DFT results

| crystal | space group | theory | result |
|---|---|---|---|
| LaPtBiO₆ | P312, #149 | PBEsol | cell volume (Z = 1) 130.4 Å³ |
| rhombohedral As₂Te₃ | - | r²SCAN+rVV10 | volume of the unit cell (hexagonal axes) 423.8 Å³; number of formula units Z 3 |
| Hg₂S | Pn3̄m, #224 | MACE-MPA-0 (machine-learned potential) | unit cell volume 246.1 Å³; number of formula units Z 2 |
| Sb₄O₅F₂ | P2₁, #4 | r²SCAN+rVV10 | cell volume (Z = 4) 773.1 Å³; volume per atom 17.57 Å³ |
| EuGaAl₃ | I4̄m2, #119 | SevenNet-l3i5 (machine-learned potential) | cell volume V (Z = 2) 214.6 Å³ |
| CaAg₂Sn₂ | Fmmm, #69 | PBEsol | cell volume 476.0 Å³; number of atoms in the cell 20; volume per atom 23.80 Å³ |
| Li3SrNiBi5 | P21/m | r²SCAN+rVV10 | unit-cell volume 501.8 Å³; number of formula units Z 2 |
| rutile WO₂ | - | PBEsol | cell volume V 65.95 Å³; number of atoms in the cell 6 |
| AgCuF₃ | Imma, #74 | r²SCAN | cell volume V (20 atoms) 242.8 Å³ |
| CuZn₃O₄ | C2/m, #12 | LDA | conventional cell volume 150.8 Å³; number of atoms in the cell 16 |
| Ba₂CaMnSe₄ | Cmc2₁, #36 | r²SCAN | unit-cell volume 985.0 Å³; number of atoms in the cell 32 |
| TiMn₂GaN | P4/mmm, #123 | r²SCAN | unit-cell volume (Z = 1) 65.05 Å³ |
| Hf₃NbB₄ | Amm2, #38 | r²SCAN | conventional cell volume 200.0 Å³; number of formula units Z 2; volume per atom 12.50 Å³ |
| TaIr₂Cu | I4/mmm, #139 | OFR2 | unit cell volume 114.7 Å³; number of formula units Z 2 |
| BaSr₃HfTiO₈ | Amm2, #38 | r²SCAN | unit cell volume (28 atoms) 413.6 Å³ |
| Ag5BiTe6 | C2/m | PBEsol | unit cell volume 599.1 Å³; number of formula units Z 2; volume per atom 24.96 Å³ |
| Ac₅Pt₂O₁₂ | C2/m, #12 | r²SCAN | unit cell volume 639.5 Å³; number of atoms in the cell 38; volume per atom 16.83 Å³ |
| Pt₇Cu | Fm3̄m, #225 | GFN1-xTB (tight binding) | volume of the conventional unit cell (32 atoms) 538.4 Å³; volume per atom 16.82 Å³ |
| BaSrGe₂O₆ | Fm3̄m, #225 | PBEsol | unit cell volume 459.6 Å³; number of formula units Z 4 |
| NaMoF₆ | Fm3̄m, #225 | r²SCAN | unit-cell volume 574.7 Å³; number of atoms in the cell 32 |
| Ba₂CdBi₂ | Cmc2₁, #36 | PBEsol | cell volume V 768.6 Å³; number of formula units Z 4 |
| In2Al2SbAs3 | Cm | r²SCAN+SOC | conventional cell volume (16 atoms) 432.4 Å³ |
| LaScO3 | P21/m | r²SCAN | unit cell volume (10 atoms) 159.1 Å³; volume per atom 15.91 Å³ |
| IrCu2 | P-3m1 | r²SCAN | volume of the unit cell (Z = 1) 37.95 Å³ |
| L10 NiFe | P4/mmm | EAM (force field) | cell volume V (2 atoms) 20.65 Å³ |
| C₇H₁₀Cl₃NO₄ | P3₁, #144 | r²SCAN+rVV10 | cell volume V (Z = 3) 796.5 Å³; volume per atom 10.62 Å³ |
| Sr₃Zr₂O₇ | Cmcm, #63 | r²SCAN | volume of the conventional unit cell (Z = 4) 710.9 Å³; volume per atom 14.81 Å³ |
| NbRhIr₂ | P4/mmm, #123 | r²SCAN | unit cell volume 58.80 Å³; number of formula units Z 1 |
| Cs2CeO3 | Cmc21 | HSE06 | unit-cell volume 579.6 Å³; number of formula units Z 4 |
| HfZrV₂O₈ | C222, #21 | PBEsol | volume of the unit cell 295.0 Å³; number of formula units Z 2 |
| La₂ScAl₃O₉ | Cmmm, #65 | MACE-MPA-0 (machine-learned potential) | unit cell volume 318.4 Å³; number of formula units Z 2 |
| Zr₂CN | Fmmm, #69 | LDA | cell volume V (Z = 16) 776.8 Å³; volume per atom 12.14 Å³ |